Simulation summary

SevenNet-0 (machine-learned potential) predicts that CaLaPt2As2 (P-3m1) has a conventional cell volume (Z = 1) of 133.8 Å³. r²SCAN+rVV10 gives MgMn$_{4}$Se$_{5}$ (Cmcm) a unit cell volume of 791.2 Å³, a number of atoms in the cell of 40 and a volume per atom of 19.78 Å³. r2SCAN meta-GGA gives rock-salt thorium monocarbide a volume of the conventional unit cell of 154.5 Å³ and a number of formula units Z of 4. r2SCAN meta-GGA gives Al$_{2}$HfO$_{5}$ (P2/m) a volume of the unit cell of 106.6 Å³ and a number of formula units Z of 1. DFT-LDA gives zinc-blende GaP (F-43m) a unit cell volume of 160.6 Å³ and a number of atoms in the cell of 8. HSE06 hybrid DFT predicts that MgCd$_{2}$WO$_{6}$ (R3) has a unit-cell volume (hexagonal axes, 30 atoms) of 348.9 Å³. r2SCAN meta-GGA predicts that TiRhCu (I4mm) has a unit-cell volume (6 atoms) of 82.51 Å³. PET-OMAD-S (machine-learned potential) gives HfNb (R-3m) a unit-cell volume (hexagonal axes, Z = 3) of 118.0 Å³. r2SCAN meta-GGA predicts that Zr$_{2}$CdN (Cmcm) has a unit cell volume of 272.3 Å³, a number of formula units Z of 4 and a volume per atom of 17.02 Å³. DFT (PBE) predicts that R8 Ge (R-3) has a volume of the unit cell (hexagonal axes) of 517.9 Å³ and a number of atoms in the cell of 24. r²SCAN+rVV10 predicts that Mg$_{10}$MnBi$_{6}$Te$_{2}$ (Pm) has a unit cell volume of 1081 Å³ and a number of formula units Z of 2. HSEsol gives Fr$_{2}$KInCl$_{6}$ (Fm-3m) a volume of the conventional unit cell (Z = 4) of 1304 Å³. DFT-LDA predicts that Lu$_{3}$PbC (Pm-3m) has a unit-cell volume of 100.9 Å³ and a number of formula units Z of 1. PET-OMat-S (machine-learned potential) gives MgZnC (P-43m) a conventional cell volume of 149.7 Å³, a number of formula units Z of 4 and a volume per atom of 12.47 Å³. HSE06 hybrid DFT gives CuHgZnAlSe$_{4}$ (I-4) a cell volume of 381.9 Å³ and a number of atoms in the cell of 16. vdW-DF-cx predicts that K2PtCl6-type rubidium hexachlorotitanate has a volume of the unit cell (Z = 4) of 963.7 Å³. DFT (PBEsol) predicts that InGaN$_{2}$ (R3m) has a unit-cell volume (hexagonal axes) of 160.3 Å³ and a number of formula units Z of 3. PET-OMat-S (machine-learned potential) gives Ag$_{3}$PTe$_{4}$ (Pmn2$_{1}$) a volume of the conventional unit cell of 499.2 Å³, a number of formula units Z of 2 and a volume per atom of 31.20 Å³. r2SCAN meta-GGA predicts that Al$_{3}$GaP$_{3}$As (Cm) has a cell volume (16 atoms) of 336.7 Å³. r2SCAN meta-GGA gives AuInO$_{2}$ (P6$_{3}$/mmc) a unit cell volume of 118.0 Å³ and a number of formula units Z of 2. rev-vdW-DF2 gives Hf$_{2}$Si$_{3}$C$_{3}$Sn$_{2}$ (R3m) a unit-cell volume (hexagonal axes) of 495.9 Å³, a number of atoms in the cell of 30 and a volume per atom of 16.53 Å³. r2SCAN meta-GGA predicts that V$_{3}$Te (Pm-3n) has a conventional cell volume of 116.4 Å³, a number of formula units Z of 2 and a volume per atom of 14.55 Å³. HSE06 hybrid DFT predicts that Ba$_{2}$TeS (R-3m) has a unit cell volume (hexagonal axes) of 455.6 Å³ and a number of formula units Z of 3. r²SCAN+U predicts that LiVF$_{3}$ (Cmc2$_{1}$) has a volume of the conventional unit cell of 229.0 Å³ and a number of atoms in the cell of 20.